Computed values

r2SCAN+rVV10 run on HfLa3Sb5 in P6_3/mcm finished: one-dimensional rms displacement of La atoms at 298 K = 0.090 Å, one-dimensional rms displacement of Hf atoms at 298 K = 0.079 Å, one-dimensional rms displacement of Sb atoms at 298 K = 0.087 Å
r2SCAN+rVV10 run on SnS2 in R-3m finished: one-dimensional rms displacement of Sn atoms at 298 K = 0.102 Å, one-dimensional rms displacement of S atoms at 298 K = 0.103 Å
DFT-r2SCAN run on Cu2CdSnS4 in Pmn21 finished: one-dimensional rms displacement of Cu atoms at 298 K = 0.133 Å, one-dimensional rms displacement of Cd atoms at 298 K = 0.123 Å, one-dimensional rms displacement of Sn atoms at 298 K = 0.097 Å, one-dimensional rms displacement of S atoms at 298 K = 0.104 Å
DFT-r2SCAN run on TiSi2O6 in C2/c finished: one-dimensional rms displacement of Ti atoms at 298 K = 0.064 Å, one-dimensional rms displacement of Si atoms at 298 K = 0.065 Å, one-dimensional rms displacement of O atoms at 298 K = 0.085 Å
DFT-r2SCAN run on PtCuSr3O6 in C2/c finished: one-dimensional rms displacement of Sr atoms at 298 K = 0.077 Å, one-dimensional rms displacement of Cu atoms at 298 K = 0.077 Å, one-dimensional rms displacement of Pt atoms at 298 K = 0.056 Å, one-dimensional rms displacement of O atoms at 298 K = 0.085 Å
DFT-r2SCAN run on Al2CS in P-4m2 finished: one-dimensional rms displacement of Al atoms at 298 K = 0.071 Å, one-dimensional rms displacement of C atoms at 298 K = 0.071 Å, one-dimensional rms displacement of S atoms at 298 K = 0.070 Å
DFT-r2SCAN run on Nb2SnO6 in C2/c finished: one-dimensional rms displacement of Sn atoms at 298 K = 0.099 Å, one-dimensional rms displacement of Nb atoms at 298 K = 0.063 Å, one-dimensional rms displacement of O atoms at 298 K = 0.085 Å
r2SCAN+U run on CoZnO3 in C2/c finished: one-dimensional rms displacement of Zn atoms at 298 K = 0.082 Å, one-dimensional rms displacement of Co atoms at 298 K = 0.059 Å, one-dimensional rms displacement of O atoms at 298 K = 0.079 Å